First-principles data

Ni2InBi (Immm, orthorhombic) by MACE-MPA-0 (machine-learned potential) → unit cell volume (Z = 2) 144.1 Å³